First-principles data

Within BEEF-vdW, Ga1 In1 Te4 Zn1 (No. 82) is found to have a volume of the unit cell of 475.8 Å³ and a number of atoms in the cell of 14.
Ag8 Cu1 (No. 139) was studied in GFN1-xTB (tight binding), where its volume of the conventional unit cell (18 atoms) equals 331.0 Å³.
Within r²SCAN+rVV10, Pt2IrTe4 (R-3m) is found to have a cell volume (hexagonal axes) of 491.6 Å³ and a number of atoms in the cell of 21.
Within r²SCAN+rVV10, Ag1 Ba1 F1 Se1 (No. 129) is found to have a volume of the conventional unit cell (8 atoms) of 176.2 Å³.
Within r²SCAN+D3(BJ)-ATM, Ga1 O3 Si1 (No. 162) is found to have a volume of the unit cell of 113.5 Å³, a number of formula units Z of 2 and a volume per atom of 11.35 Å³.
Within PET-OMat-S (machine-learned potential), Ge3 N8 Si3 (No. 6) is found to have a unit cell volume of 162.7 Å³ and a number of formula units Z of 1.
TiMo2Mn (F-43m) was studied in r2SCAN, where its cell volume equals 228.9 Å³ and its number of atoms in the cell equals 16.
Ba2Sr4Al3Sb3O18 (P-3m1) was studied in r2SCAN, where its conventional cell volume (Z = 1) equals 361.5 Å³.
Within HSE12s+SOC, Hf1 Nb2 O8 Sr1 (No. 12) is found to have a unit cell volume (24 atoms) of 403.2 Å³ and a volume per atom of 16.80 Å³.
Within PBEsol, LiCu4Sb (F-43m) is found to have a unit cell volume (Z = 4) of 329.3 Å³.
Within MACE-MPA-0 (machine-learned potential), C1 Ce1 O1 (No. 12) is found to have a conventional cell volume of 181.1 Å³ and a number of formula units Z of 4.
Within r²SCAN+D3, brucite magnesium dihydroxide (No. 164) is found to have a unit cell volume of 39.05 Å³ and a number of atoms in the cell of 5.
Within r2SCAN, Be2 Co2 Ni1 (No. 139) is found to have a unit cell volume of 91.60 Å³ and a number of atoms in the cell of 10.
S3 Se1 Sn1 Ti1 (No. 156) was studied in optB88-vdW, where its cell volume (12 atoms) equals 263.1 Å³ and its volume per atom equals 21.93 Å³.
Mg1 O6 Sr5 (No. 12) was studied in PET-MAD-S 1.6 (machine-learned potential), where its unit-cell volume equals 381.6 Å³ and its number of formula units Z equals 2.
Within HSE06, Ca3Cd4 (Immm) is found to have a volume of the unit cell of 406.5 Å³, a number of formula units Z of 2 and a volume per atom of 29.04 Å³.
Cu3 Nb2 O8 (No. 2) was studied in HSE06, where its unit cell volume (13 atoms) equals 151.1 Å³.
CaFe3Si4O12 (P21) was studied in r²SCAN+U, where its volume of the unit cell (40 atoms) equals 447.6 Å³.
As1 In1 Pd2 Zr2 (No. 122) was studied in r2SCAN, where its cell volume V equals 489.3 Å³ and its number of atoms in the cell equals 24.
Ca4 Cr3 O16 V1 (No. 21) was studied in r²SCAN+U, where its unit-cell volume equals 661.4 Å³, its number of atoms in the cell equals 48 and its volume per atom equals 13.78 Å³.
Within r²SCANh, Mg1 S2 (No. 205) is found to have a unit cell volume of 226.9 Å³ and a number of atoms in the cell of 12.
Within PET-OMAD-S (machine-learned potential), B3 Ga1 N4 (No. 215) is found to have a unit cell volume of 57.02 Å³ and a number of atoms in the cell of 8.
Co2 Ni1 Si6 (No. 139) was studied in PBEsol, where its unit cell volume equals 226.6 Å³ and its number of formula units Z equals 2.
zinc-blende GaAs (F-43m) was studied in PBE, where its conventional cell volume (Z = 4) equals 189.9 Å³.